DFT results

IrPtNi2Si5 (space group Imm2)
functional: GGA-PBEsol
unit cell volume: 252.8 Å³
number of atoms in the cell: 18

yttrium carbodiimide (space group C2/m, monoclinic)
functional: r²SCAN
volume of the unit cell (22 atoms): 280.5 Å³

Na₃TaNb₂O₉ (space group Cm, monoclinic)
functional: GGA-PBEsol
unit cell volume: 370.1 Å³
number of formula units Z: 2

CaZn₂Pb₂ (space group P4/nmm, tetragonal)
functional: PET-OMAD-S (machine-learned potential)
unit-cell volume (Z = 2): 249.6 Å³
volume per atom: 24.96 Å³

hcp La (space group P63/mmc)
functional: GGA-PBE
conventional cell volume (2 atoms): 75.35 Å³

GdPtAg (space group Pnma)
functional: r²SCAN
cell volume (Z = 4): 251.2 Å³

Cs2CuAuBr6 (space group I4/mmm)
functional: HSE
conventional cell volume: 710.3 Å³
number of atoms in the cell: 20
volume per atom: 35.51 Å³

Au₃PO₄ (space group I4̄2m, tetragonal)
functional: r²SCAN
cell volume: 234.9 Å³
number of formula units Z: 2
volume per atom: 14.68 Å³

VPd₆Au₂ (space group C2/m, monoclinic)
functional: r²SCAN
cell volume V (18 atoms): 276.6 Å³

Zr3GeO8 (space group I-42m)
functional: r²SCAN
unit cell volume (24 atoms): 263.9 Å³

Au2AgIn (space group P4/mmm)
functional: SCAN+rVV10
unit cell volume (Z = 1): 71.38 Å³

CsK₂RbAu₂P₂ (space group Pm, monoclinic)
functional: PET-MAD-S 1.6 (machine-learned potential)
conventional cell volume: 246.6 Å³
number of formula units Z: 1

ScPt₅As (space group P4/mmm, tetragonal)
functional: r²SCAN
unit cell volume: 113.8 Å³
number of formula units Z: 1

CsCoO₂ (space group Pna2₁, orthorhombic)
functional: r2SCAN+U
conventional cell volume (Z = 4): 289.3 Å³
volume per atom: 18.08 Å³

VRuNiGa (space group I4̄m2, tetragonal)
functional: GGA-PBEsol
unit cell volume: 100.1 Å³
number of atoms in the cell: 8

SnSbO₂Cl (space group I4mm, tetragonal)
functional: HSE06+D3
cell volume V (Z = 2): 169.5 Å³